Computed values

## GdRu2Si2 (space group I4/mmm)
r2SCAN results
real part of the dielectric function at 633 nm: 4.8
imaginary part of the dielectric function at 633 nm: 16

## Pd3AgO6 (space group Cmmm)
r2SCAN results
real part of the dielectric function at 633 nm: 4.8
imaginary part of the dielectric function at 633 nm: 16

## IrCoYSi2 (space group I-4m2)
r2SCAN results
real part of the dielectric function at 633 nm: -2.3
imaginary part of the dielectric function at 633 nm: 17

## SnRh3B (space group R-3m)
r2SCAN results
real part of the dielectric function at 633 nm: 3.3
imaginary part of the dielectric function at 633 nm: 33

## Al3Ga4MgSr2 (space group P-4m2)
r2SCAN results
real part of the dielectric function at 633 nm: 9.1
imaginary part of the dielectric function at 633 nm: 26

## Bi4ZnMgSr2 (space group I-4m2)
r²SCAN+rVV10 results
real part of the dielectric function at 633 nm: 10
imaginary part of the dielectric function at 633 nm: 5.4

## Au2BaGe2 (space group I4/mmm)
r2SCAN results
real part of the dielectric function at 633 nm: -6.6
imaginary part of the dielectric function at 633 nm: 8.9

## AlAu6Mn (space group I4/mmm)
r2SCAN results
real part of the dielectric function at 633 nm: -10
imaginary part of the dielectric function at 633 nm: 12

## AlFe4W (space group F-43m)
r2SCAN results
real part of the dielectric function at 633 nm: 0.68
imaginary part of the dielectric function at 633 nm: 27

## AmCe2O6 (space group P-3m1)
r2SCAN results
real part of the dielectric function at 633 nm: 5.3
imaginary part of the dielectric function at 633 nm: 2.3

## PdAgTe (space group P4/nmm)
r2SCAN results
real part of the dielectric function at 633 nm: 5.5
imaginary part of the dielectric function at 633 nm: 2.6

## Sr6Ag5Ga (space group Immm)
r2SCAN results
real part of the dielectric function at 633 nm: -1.5
imaginary part of the dielectric function at 633 nm: 6.2

## Ru5Y2B4 (space group Fmmm)
r2SCAN results
real part of the dielectric function at 633 nm: 0.33
imaginary part of the dielectric function at 633 nm: 12

## Bi4SnSr2 (space group I4/mmm)
r²SCAN+rVV10 results
real part of the dielectric function at 633 nm: -17
imaginary part of the dielectric function at 633 nm: 10

## Sn3Mg (space group P6_3/mmc)
r2SCAN results
real part of the dielectric function at 633 nm: -42
imaginary part of the dielectric function at 633 nm: 29

## SrCaZn2Ga2 (space group P-3m1)
r2SCAN results
real part of the dielectric function at 633 nm: -7.3
imaginary part of the dielectric function at 633 nm: 22

## Zn2Au4Mg2Ba3 (space group P-3m1)
r2SCAN results
real part of the dielectric function at 633 nm: -9.2
imaginary part of the dielectric function at 633 nm: 13

## ZrY5N6 (space group C2/m)
r2SCAN results
real part of the dielectric function at 633 nm: 4.0
imaginary part of the dielectric function at 633 nm: 0.28

## Zn2Y3 (space group P4/mbm)
r2SCAN results
real part of the dielectric function at 633 nm: -7.0
imaginary part of the dielectric function at 633 nm: 9.9

## Al5Ag2Sr (space group Immm)
r2SCAN results
real part of the dielectric function at 633 nm: 3.0
imaginary part of the dielectric function at 633 nm: 32

## Al2Ga4La (space group Immm)
r2SCAN results
real part of the dielectric function at 633 nm: 0.70
imaginary part of the dielectric function at 633 nm: 35

## Au2PdY (space group Pmmn)
r2SCAN results
real part of the dielectric function at 633 nm: 0.05
imaginary part of the dielectric function at 633 nm: 14

## SnNiMg2 (space group P6_3/mmc)
r2SCAN results
real part of the dielectric function at 633 nm: 1.7
imaginary part of the dielectric function at 633 nm: 26

## Y3Pd5Si (space group Imma)
r2SCAN results
real part of the dielectric function at 633 nm: -2.5
imaginary part of the dielectric function at 633 nm: 16

## Al2InIr2NiTi3 (space group Amm2)
r2SCAN results
real part of the dielectric function at 633 nm: 2.8
imaginary part of the dielectric function at 633 nm: 27

## Sn6Au5 (space group C2/m)
r2SCAN results
real part of the dielectric function at 633 nm: -23
imaginary part of the dielectric function at 633 nm: 24

## ScZn2Ge2 (space group Cmcm)
r2SCAN results
real part of the dielectric function at 633 nm: -2.3
imaginary part of the dielectric function at 633 nm: 31

## La4AuAsS2 (space group P2/m)
r²SCAN+rVV10 results
real part of the dielectric function at 633 nm: 0.01
imaginary part of the dielectric function at 633 nm: 3.9

## IrInBa2O6 (space group Fm-3m)
r2SCAN results
real part of the dielectric function at 633 nm: 7.8
imaginary part of the dielectric function at 633 nm: 1.7

## TiMg (space group P4/nmm)
r2SCAN results
real part of the dielectric function at 633 nm: -1.0
imaginary part of the dielectric function at 633 nm: 32

## Rh4CoY5 (space group P4/mmm)
r2SCAN results
real part of the dielectric function at 633 nm: -3.9
imaginary part of the dielectric function at 633 nm: 11

## Al2Pd (space group Pnma)
r2SCAN results
real part of the dielectric function at 633 nm: 5.2
imaginary part of the dielectric function at 633 nm: 27